TcCuO₄Br in P1̄ / r2SCAN / volume of the unit cell (14 atoms): 242.5 Å³
nickeline (NiAs) in P6₃/mmc / SevenNet-l3i5 (machine-learned potential) / volume of the unit cell (Z = 2): 57.82 Å³ / volume per atom: 14.46 Å³
Hf₂CaSrO₆ in Fm3̄m / MACE-MPA-0 (machine-learned potential) / volume of the unit cell (40 atoms): 560.0 Å³ / volume per atom: 14.00 Å³
PdZnBi₂O₆ in C2/c / r2SCAN / volume of the unit cell (Z = 4): 498.8 Å³
B2 RuHf in Pm3̄m / r2SCAN / volume of the unit cell: 33.58 Å³ / number of atoms in the cell: 2
IrRuLaSi₂ in I4̄m2 / r2SCAN / volume of the unit cell (Z = 2): 177.5 Å³
FeYB in P4/nmm / MACE-MPA-0 (machine-learned potential) / volume of the unit cell: 96.87 Å³ / number of atoms in the cell: 6
K2TeCl6 in Fm-3m / PET-OMat-S (machine-learned potential) / volume of the unit cell (36 atoms): 1119 Å³
filled skutterudite Co₄LaP₁₂ / PBE / volume of the unit cell (34 atoms): 478.7 Å³ / volume per atom: 14.08 Å³
Zn₆Fe₂Mn in C2/m / r2SCAN / volume of the unit cell (Z = 2): 241.6 Å³
Ga₂AsSb in R3m / PBEsol / volume of the unit cell (hexagonal axes): 614.5 Å³ / number of formula units Z: 6 / volume per atom: 25.60 Å³
AlNiCo in F4̄3m / SevenNet-l3i5 (machine-learned potential) / volume of the unit cell: 160.4 Å³ / number of atoms in the cell: 12 / volume per atom: 13.37 Å³